Simulation summary

- SrCaAuP (F-43m): DFT-PBEsol bulk modulus 55 GPa